DFT results

Ba4SnS5 (#79); r²SCAN+rVV10 shifted to the HSE06 gap; refractive index n (λ → ∞) 2.31; ε_inf 5.33; index of refraction n for 589 nm light 2.47; static electronic birefringence 0.027; refractive-index anisotropy at 589 nm 0.008; direct-transition absorption onset at α = 1 × 10⁴ cm⁻¹ 3.16 eV
Rb2KCdCl5 (Immm); r²SCAN+rVV10 shifted to the HSE06 gap; refractive index n (λ → ∞) 1.62; ε_inf 2.63; index of refraction n for 589 nm light 1.64; static electronic birefringence 0.015; refractive-index anisotropy at 589 nm 0.016; Abbe no. 41
MnSn2SbTe5 (Cmc21); r²SCAN+rVV10 shifted to the HSE06 gap; refractive index n (λ → ∞) 5.35; ε_inf 28.7; index of refraction n for 589 nm light 4.02; static electronic birefringence 0.800; refractive-index anisotropy at 589 nm 0.696; direct-transition absorption onset at α = 1 × 10⁴ cm⁻¹ 0.46 eV
RbCdVBr6 (C2); r²SCAN+U+rVV10 shifted to the HSE06 gap; refractive index n (λ → ∞) 1.83; ε_inf 3.36; index of refraction n for 589 nm light 1.89; static electronic birefringence 0.039; refractive-index anisotropy at 589 nm 0.053; Abbe no. 16
FeTi4(PO4)6 (#2); r²SCAN+U shifted to the HSE06 gap; refractive index n (λ → ∞) 1.87; ε_inf 3.49; index of refraction n for 589 nm light 1.93; static electronic birefringence 0.009; refractive-index anisotropy at 589 nm 0.011; Abbe no. 17
K3Be2PaO6 (P-3m1); r²SCAN shifted to the HSE06 gap; refractive index n (λ → ∞) 1.70; ε_inf 2.90; index of refraction n for 589 nm light 1.73; static electronic birefringence 0.010; refractive-index anisotropy at 589 nm 0.010; Abbe no. 38
ZnFe3(P2O7)2 (#14); r²SCAN+U shifted to the HSE06 gap; refractive index n (λ → ∞) 1.76; ε_inf 3.11; index of refraction n for 589 nm light 1.78; static electronic birefringence 0.008; refractive-index anisotropy at 589 nm 0.008; Abbe no. 51
Tl2PbHgO2 (#11); r²SCAN+rVV10 shifted to the HSE06 gap; refractive index n (λ → ∞) 3.00; ε_inf 9.01; index of refraction n for 589 nm light 3.53; static electronic birefringence 0.394; refractive-index anisotropy at 589 nm 0.346; direct-transition absorption onset at α = 1 × 10⁴ cm⁻¹ 1.25 eV
BaAgSeI (#166); r²SCAN+rVV10 shifted to the HSE06 gap; refractive index n (λ → ∞) 2.26; ε_inf 5.10; index of refraction n for 589 nm light 2.44; static electronic birefringence 0.038; refractive-index anisotropy at 589 nm 0.082; direct-transition absorption onset at α = 1 × 10⁴ cm⁻¹ 2.47 eV
magnesium fluoride (#141); r²SCAN shifted to the HSE06 gap; refractive index n (λ → ∞) 1.34; ε_inf 1.81; index of refraction n for 589 nm light 1.35; static electronic birefringence 0.009; refractive-index anisotropy at 589 nm 0.009; Abbe no. 130 [lab value: MgF2 (P42/mnm): size of the birefringence 0.012 (single crystal, green light, optically positive); MgF2 (rutile, P42/mnm): refractive index 1.378, electronic permittivity 1.91]
CaV3(P2O7)2 (#14); r²SCAN+U shifted to the HSE06 gap; refractive index n (λ → ∞) 1.71; ε_inf 2.93; index of refraction n for 589 nm light 1.73; static electronic birefringence 0.008; refractive-index anisotropy at 589 nm 0.009; Abbe no. 58
calcium peroxide (#71); r²SCAN shifted to the HSE06 gap; refractive index n (λ → ∞) 1.71; ε_inf 2.92; index of refraction n for 589 nm light 1.73; static electronic birefringence 0.216; refractive-index anisotropy at 589 nm 0.224; Abbe no. 57 [lab value: CaO2 (tetragonal, I4/mmm): refractive index 1.895 (at 589 nm)]
Bi2SeS2 (#166); r²SCAN+rVV10 shifted to the HSE06 gap; refractive index n (λ → ∞) 3.70; ε_inf 13.7; index of refraction n for 589 nm light 4.84; static electronic birefringence 0.213; refractive-index anisotropy at 589 nm 0.350; direct-transition absorption onset at α = 1 × 10⁴ cm⁻¹ 1.84 eV
TlYVCl6 (#163); r²SCAN+U+rVV10 shifted to the HSE06 gap; refractive index n (λ → ∞) 1.80; ε_inf 3.23; index of refraction n for 589 nm light 1.83; static electronic birefringence 0.001; refractive-index anisotropy at 589 nm 0.001; Abbe no. 30
Ba8AuBi5 (#82); r²SCAN shifted to the HSE06 gap with spin–orbit coupling; refractive index n (λ → ∞) 3.66; ε_inf 13.4; index of refraction n for 589 nm light 3.07; static electronic birefringence 0.324; refractive-index anisotropy at 589 nm 0.017; direct-transition absorption onset at α = 1 × 10⁴ cm⁻¹ 0.71 eV
K3AtBr2 (#164); r²SCAN shifted to the HSE06 gap with spin–orbit coupling; refractive index n (λ → ∞) 1.71; ε_inf 2.93; index of refraction n for 589 nm light 1.75; static electronic birefringence 0.002; refractive-index anisotropy at 589 nm 0.001; Abbe no. 22